First-principles data

According to r2SCAN+rVV10, BiGaSe3 (P21/m) has an a-axis hole effective mass of 0.41 m0, a m*_h,b of 0.57 m0 and a c-axis hole mass m_h,c of 5.6 m0.
At the r²SCAN level, N7NaP4 (C2/c) shows an electron density-of-states effective mass of 1.7 m0, a N_c at 300 K of 5.6e+19 cm⁻³, a splitting between the lowest and second-lowest conduction bands of 0.27 eV, a valence-band hole effective mass of 2.1 m0, a m_h* (DOS) of 3.5 m0 and a N_v at 300 K of 1.7e+20 cm⁻³.